With r2SCAN, we obtain for Ca5Sr2Ba4 (space group Pbam) an electron population outside the atomic regions per formula unit of 0.14. Calculations on In3Sr9N2 (space group P-3m1) with r2SCAN yield an electron population outside the atomic regions per formula unit of 0.43. Calculations on Sc6P5 (space group C2/m) with r2SCAN yield an electron population outside the atomic regions per formula unit of 0.07. With r2SCAN, we obtain for Zn5MgBa12 (space group Immm) an electron population outside the atomic regions per formula unit of 0.73. Calculations on La12Ru6Bi (space group Im-3) with r2SCAN yield an electron population outside the atomic regions per formula unit of 0.57. Calculations on Y3InO (space group I4/mmm) with r2SCAN yield an electron population outside the atomic regions per formula unit of 0.09.